DFT-r2SCAN run on filled skutterudite LaOs₄Sb₁₂ finished: reflectance dip wavelength = 720 nm, reflectivity at the dip wavelength = 46 %
DFT-r2SCAN run on Sr₂Pd₆SiB in R-3m finished: reflectance dip wavelength = 720 nm, reflectivity at the dip wavelength = 40 %
DFT-r2SCAN run on HfZr3 in Pmmn finished: reflectance dip wavelength = 740 nm, reflectivity at the dip wavelength = 59 %
DFT-r2SCAN run on YPt₆Sb in P4/mmm finished: reflectance dip wavelength = 690 nm, reflectivity at the dip wavelength = 53 %
DFT-r2SCAN run on Y₂Pt₄SnSi₃ in P-4m2 finished: reflectance dip wavelength = 700 nm, reflectivity at the dip wavelength = 45 %
DFT-r2SCAN run on HfMoAl in Pnma finished: reflectance dip wavelength = 420 nm, reflectivity at the dip wavelength = 46 %
DFT-r2SCAN run on Zr₂Pd₃Au₄ in C2/m finished: reflectance dip wavelength = 530 nm, reflectivity at the dip wavelength = 49 %
DFT-r2SCAN run on BaPd₄In₄ in I4/m finished: reflectance dip wavelength = 510 nm, reflectivity at the dip wavelength = 40 %
DFT-r2SCAN run on Ti₃RhIr₂Ga₃ in P-62m finished: reflectance dip wavelength = 410 nm, reflectivity at the dip wavelength = 46 %
DFT-r2SCAN run on SrLa₂Rh in P6₃/mmc finished: reflectance dip wavelength = 490 nm, reflectivity at the dip wavelength = 41 %
DFT-r2SCAN run on SrZn₂Al in Cmcm finished: reflectance dip wavelength = 610 nm, reflectivity at the dip wavelength = 52 %
DFT-r2SCAN run on Sc4Rh3Pd in P4/mmm finished: reflectance dip wavelength = 430 nm, reflectivity at the dip wavelength = 27 %
r²SCAN+rVV10 run on 1T-CrTe₂ in P-3m1 finished: reflectance dip wavelength = 650 nm, reflectivity at the dip wavelength = 31 %
DFT-r2SCAN run on Sr₂RhAuIn₄ in Amm2 finished: reflectance dip wavelength = 570 nm, reflectivity at the dip wavelength = 49 %
DFT-r2SCAN run on Hf₄Rh₅In in P4/mmm finished: reflectance dip wavelength = 410 nm, reflectivity at the dip wavelength = 38 %
DFT-r2SCAN run on Zr₆Sn₂C in Fm-3m finished: reflectance dip wavelength = 480 nm, reflectivity at the dip wavelength = 45 %